First-principles data

trigonal WMoS4(0001) surface (space group P-3m1), outermost layer S, subsurface Mo, S, S and W by r2SCAN+rVV10 → cleavage energy 24.7 meV/Å^2, tensile surface stress τ averaged over in-plane directions 0.0 N/m
tungsten aluminum boride MAB phase by PBEsol + spin-orbit coupling → λep 0.25, share of the total EPC constant due to the three lowest-frequency phonon branches 38 %, Tc 0.00 K, anisotropic superconducting transition temperature 0.00 K, renormalized Sommerfeld coefficient γ0(1 + λep) 1.7 mJ/(K² mol of formula units), spin-summed density of states at the Fermi energy 0.19 per eV per atom
monoclinic Rb2Y4Cu4S9 (space group C2/m) by r2SCAN → mean Bader basin volume V_Bader of Rb 25.1 Å³, mean Bader basin volume V_Bader of Y 14.3 Å³, mean Bader basin volume V_Bader of Cu 13.8 Å³, mean Bader basin volume V_Bader of S 27.8 Å³
tetragonal La4Ni2Ru (space group I-42d) by r2SCAN → lanthanum 5d density of states at the Fermi energy per eV per lanthanum atom 0.31, lanthanum 4f density of states at the Fermi energy per eV per lanthanum atom 0.036, nickel 3d density of states at the Fermi energy per eV per nickel atom 0.11, ruthenium 4d density of states at the Fermi energy per eV per ruthenium atom 0.12
orthorhombic TaIr2Ge2 (space group Pnnm) by r2SCAN → shear modulus of elasticity 121 GPa, Young's modulus 309 GPa, Poisson ratio 0.27, density ρ 15.1 g/cm3, bulk modulus 224 GPa, universal anisotropy index A^U 0.11
Ge/AlAs0.75P0.25 on GaAs(110) by HSE06 + spin-orbit coupling (remark: this method failed a lab check: barrier for electrons) → conduction-band offset (AlAs0.75P0.25 minus Ge) -0.0710 eV
triclinic Al2CrS4 (space group P-1) by r2SCAN → average Bader charge of Al 2.37 e, average Bader charge of Cr 1.24 e, average Bader charge of S -1.50 e
trigonal NaLaEuF6 (space group P3) by r2SCAN + spin-orbit coupling → lanthanum orbital moment m_orb for S ∥ c -0.003 μ_B, mL(La) with spins along the a direction -0.006 μ_B
cubic Tl4MnPu3O12 (space group Im-3m) by r2SCAN+U → Tl 6s electron count per atom (filled states) 1.8, DOS-weighted average of E − E_VBM over occupied Tl 6s states -2.63 eV, Tl 6p electron count per atom (filled states) 0.5, DOS-weighted average of E − E_VBM over occupied Tl 6p states -3.17 eV, Mn 3d electron count per atom (filled states) 5.1, DOS-weighted average of E − E_VBM over occupied Mn 3d states -3.11 eV
hexagonal dizirconium silicide (Zr2Si) (space group P-62m) by r2SCAN → density of electronic states g(E) within roughly 0.2 eV on either side of the Fermi level 0.641 states/eV per atom
CmIBr2 (space group C2/m) by r2SCAN+rVV10 → DOS-weighted average of E − E_VBM over occupied Br 4p states -1.80 eV
orthorhombic YScSe3 (space group Pnma) by r2SCAN → E above hull 22 meV/atom, atomization energy per atom 5.21 eV atom⁻¹, density ρ 5.07 g/cm3